DFT results

Compound, Symmetry, Theory, Result
TlAgVI6, C2, r²SCAN+U+rVV10, nearest neighbours (V–I) 2.69 Å; nearest neighbours (Ag–I) 2.82 Å; nearest neighbours (Tl–I) 3.31 Å
Br2 Cl6 Pu1, "C2/c, #15", r²SCAN+rVV10, nearest neighbours (Br–Cl) 2.38 Å; nearest neighbours (Pu–Cl) 2.47 Å
C₅H₄CaN₂O₅, "P2₁/c, #14", r²SCAN+rVV10, nearest neighbours (O–H) 0.97 Å; nearest neighbours (N–H) 1.04 Å; nearest neighbours (C–H) 1.08 Å; nearest neighbours (C–O) 1.26 Å; nearest neighbours (C–N) 1.32 Å; nearest neighbours (Ca–O) 2.31 Å
Br6 Li1 Sn1 Tl1, "P3̄1c, #163", r²SCAN+rVV10, nearest neighbours (Sn–Br) 2.63 Å; nearest neighbours (Li–Br) 2.71 Å; nearest neighbours (Tl–Br) 3.24 Å